Simulation summary

formula & space group & case & method & remark & result \\
\hline
K2B6H6 (potassium closo-hexaborate) & #225 & - & r2SCAN shifted to the HSE06 gap & - & static index of refraction (electronic only) 1.76; electronic part of the relative permittivity (εel) 3.09; real refractive index (589 nm) 1.79; Abbe number Vd 32; optical absorption edge at 1 μm⁻¹ (direct transitions only) 6.02 eV; calculated absorption onset relative to the band gap 0.00 eV \\
CaPd9Sn2 & #123 & - & DFT-r2SCAN & - & average volume per atom 16.4 Å3/atom \\
skutterudite cobalt triarsenide & - & holes & r2SCAN+SOC & The undoped crystal's own electrons and holes change the coefficient by 10 μV/K or more up to 10¹⁹ per cm³ at 600 K and up to 10¹⁹ at 900 K, and the second set's often at heavier doping and lower temperature too. Those values hang on the gap, and on giving electrons and holes the same relaxation time. r2SCAN usually makes a gap too narrow. HSE06 gives these bands a gap of 0.58 eV & thermoelectric power at 600 K and a carrier density of 1e+18 cm⁻³ 106 uV/K; thermoelectric power at 600 K and a carrier density of 1e+19 cm⁻³ 114 uV/K; thermoelectric power at 600 K and a carrier density of 1e+20 cm⁻³ 54 uV/K \\
(001)-oriented TiMoSi4 surface & #12 & 21.2 Å slab & r2SCAN+SOC & doubtful: it includes the strain energy of another functional's geometry & specific surface energy 1.32 J m⁻² \\
HgBiAs & #63 & - & r2SCAN+rVV10 & - & unscreened intraband plasma energy 5.65 eV; smallest eigenvalue of the unscreened plasma frequency tensor 3.24 eV; lowest plasmon frequency 12.51 eV; plasmonic figure of merit −ε′/ε″ at 633 nm 1.3; solar absorptance αs (opaque) 21 %; visible transmittance T_vis at a film thickness of 10 nm 16 % \\
FeCoAl12 & #38 & - & DFT-r2SCAN & - & intrinsic resistivity at 300 K 35.0 μΩ·cm \\
rhombohedral BiAlO3 & - & sodium interstitial & r2SCAN, against HSE06's band edges & - & donor depth below Ec 0.33 eV; acceptor level above the VBM 3.81 eV; deepest defect energy level (above the VBM or below the CBM, whichever is closer) 0.33 eV \\
La12Co2Ir5 & C2/m & - & DFT-r2SCAN & - & enthalpy of formation -0.49 eV per atom \\
H2AlBr5 & #1 & - & HSE06+D3 & - & unit cell dimension a 5.600 Å; unit cell dimension b 7.064 Å; lattice parameter c 7.108 Å; volumetric mass density 2.906 g cm⁻³; average distance from each atom to its closest neighbor 1.831 Å \\
W3O8 & #2 & - & r2SCAN+U & - & shear modulus G 26 GPa; Young's modulus 61 GPa \\
LaPd8Pt4 & I4/mmm & - & DFT-r2SCAN & - & electron occupation of the 5d subshell per lanthanum atom 1.9; barycentre of the filled part of the La 5d band referenced to the Fermi energy -2.98 eV; electron occupation of the 4f subshell per lanthanum atom 0.2; barycentre of the filled part of the La 4f band referenced to the Fermi energy -2.02 eV; electron occupation of the 4d subshell per palladium atom 9.3; barycentre of the filled part of the Pd 4d band referenced to the Fermi energy -2.44 eV \\
CsTlRu2O8 & #12 & - & DFT-r2SCAN & - & Fermi-level DOS including spin-orbit effects 0.15 per eV per atom \\